{"compound": "Cr2Se2S", "space_group": "C2/c, No. 15", "method": "r2SCAN+rVV10 fit to orders", "magnon bandwidth from energy mapping [meV]": 107, "Curie-Weiss temperature from energy mapping [K]": 379, "mean-field Curie temperature from energy mapping [K]": 379, "D_sw (energy-mapping method) [meV Å²]": 177}